First-principles data

## CsZnInCl6 [#149]
PBEsol results
CBM effective mass: 0.70 m0

## cubic ZnS (110) grown on tetragonal CuAlSe2 (110)
r2SCAN+rVV10 with dielectric-dependent hybrid r2SCAN band edges results
remark: this method missed its lab check
CBO (ZnS − CuAlSe2): 0.11 eV

## A-site-ordered perovskite LaMn3Cr4O12
r2SCAN+U results
shear modulus G: 114 GPa
Young's modulus: 290 GPa
Poisson's ratio ν: 0.28
ρ: 5.75 g/cm^3
incompressibility K: 218 GPa
universal anisotropic index: 0.09

## HfZrS6 [Pm]
r2SCAN+rVV10 results
net magnetic moment μ: 0.00 μ_B/atom

## NiFe5(PO4)6 [#1]
r2SCAN+U shifted to the HSE06 gap results
refractive index at 589 nm for light polarized at 56° to b: 1.25
n (λ = 589 nm, E at 46° to a): 1.60
refractive index (589 nm, 31° from c): 1.79

## Ta3Ru8Al6Si [Cmmm]
r²SCAN results
ρ: 10.03 g/cm^3
formation energy with respect to competing phases: 53 meV per atom
DOS at the Fermi level: 0.43 per eV per atom

## Cs2PuI2Br4 [#12]
r2SCAN+U results
occupation n_5p per Cs atom: 6.0
centroid of the occupied Cs 5p PDOS (E_VBM = 0): -7.04 eV
occupation n_6d per Pu atom: 2.4
occupation n_5f per Pu atom: 4.9
centroid of the occupied Pu 5f PDOS (E_VBM = 0): -1.81 eV
occupation n_5p per I atom: 5.3

## C14H16F3NO2 [#2]
r2SCAN+rVV10 shifted to the HSE06 gap results
RI (long-wavelength limit): 1.66
high-frequency dielectric constant: 2.75
refractive index at 589 nm: 1.68
birefringence Δn at long wavelengths: 0.138
589 nm birefringence: 0.154
constringence: 34

## Au2GaTe3 [#9]
r2SCAN+rVV10 results
bulk modulus: 60 GPa

## MnScAlS4 [#74], evaluated at temperature T = 600 K
r²SCAN results
phonon frequency at which cumulative κ_lat reaches 50% of the total: 49 1/cm
phonon frequency at which cumulative κ_lat reaches 90% of the total: 162 1/cm

## Cd4SnTe5 [#166]
PET-OMat-S (machine-learned potential) results
E_f: -0.29 eV atom⁻¹

## Li2TlAsBr6 [#148]
r2SCAN+SOC results
spin-splitting energy ΔE (VB): 0.00 meV
valence-band spin-splitting coefficient α: 0.00 eV Å
CB spin splitting: 0.00 meV
linear spin-splitting coefficient of the conduction band: 0.00 eV Å

## TlGeF3 [#11]
r2SCAN+rVV10 results
b-axis hole mass mh,b: 0.80 m0
hole mass 19° off [10−1]: 1.3 m0
hole mass 4° off [101]: 2.5 m0

## BaPbTeO6 [#149]
r²SCAN results
energy above hull (E_hull): 0.0 meV per atom
cohesive energy: 4.33 eV atom⁻¹
ρ: 6.29 g/cm^3
formation energy E_f calculated with spin–orbit coupling (SOC): -1.612 eV atom⁻¹

## MgPt12Ga3 [#123], neutral gallium vacancy (V_Ga) (site 1 of 2), 32-atom supercell, elemental reference states
PET-OMAD-S (machine-learned potential) results
defect formation enthalpy ΔHf: 2.77 eV

## YCuSc4S8 [#160]
r²SCAN results
energy above hull (E_hull): 65 meV per atom
cohesive energy: 5.39 eV atom⁻¹
ρ: 3.20 g/cm^3

## ZrPdCuIn [#216]
r²SCAN results
ε2^inter(3 eV): 11
ε2^inter(5 eV): 14

## CoGeTe [#61]
r²SCAN results
E_f: -0.12 eV atom⁻¹

## Y2ScGaN4 [#47], lattice parameters set to Y2ScInN4 values
vdW-DF3-opt2 results
lowest Γ-point phonon frequency excluding acoustic modes (imaginary reported as negative): -216.9 1/cm

## Ba2ZrSe4 [#139]
r2SCAN+rVV10 results
elastic modulus c11: 111 GPa
elastic modulus c12: 22.3 GPa
elastic modulus c13: 27.8 GPa
elastic modulus c33: 102 GPa
elastic modulus c44: 18.3 GPa
elastic modulus c66: 20.6 GPa

## Sn4TeSe3 [Pm]
r2SCAN+rVV10 shifted to the HSE06 gap results
RI (long-wavelength limit): 4.03
high-frequency dielectric constant: 16.2
refractive index at 589 nm: 5.26
birefringence Δn at long wavelengths: 0.233
589 nm birefringence: 0.773
energy at which direct absorption first reaches 1 per micrometre: 1.26 eV

## Ba2MnSe4 [#62]
r2SCAN+rVV10 results
shortest Mn–Se distance: 2.30 Å
shortest Ba–Se distance: 3.23 Å

## Ti3Ru [#71]
r²SCAN results
C_abs/V of a small sphere in water (400–700 nm): 11 μm²/μm³
C_abs/V of a small sphere in water (700–1350 nm): 4.3 μm²/μm³

## Cs2Ag2HgCl6 [#166]
r2SCAN+rVV10 results
shortest Ag–Cl distance: 2.45 Å
shortest Hg–Cl distance: 2.66 Å
shortest Cs–Cl distance: 3.53 Å